Calculated properties

r²SCAN+U gives NiV(PO$_4$)$_2$ [P2$_1$/m, no. 11] a total magnetic moment per atom of 0.00 μB per atom. r²SCAN+rVV10 gives Rb$_2$NbBr$_6$ [I4/mmm, no. 139] a total magnetic moment per atom of 0.00 μB per atom. r2SCAN gives AgMnSnSe$_4$ [Imma, no. 74] a total magnetic moment per atom of 0.56 μB per atom. r²SCAN+U predicts that MnTiO3 [R3c] has a total magnetic moment per atom of 0.00 μB per atom. r2SCAN predicts that YCuSi [P6$_3$/mmc, no. 194] has a total magnetic moment per atom of 0.00 μB per atom. r²SCAN+U gives SrInMoF6 [P-31c] a total magnetic moment per atom of 0.33 μB per atom. r2SCAN predicts that MnZn2Ga [P4/mmm] (remark: the magnetic order is undecided) has a total magnetic moment per atom of 0.78 μB per atom. AM05 predicts that YMn2Zn [R3m] has a total magnetic moment per atom of 0.00 μB per atom.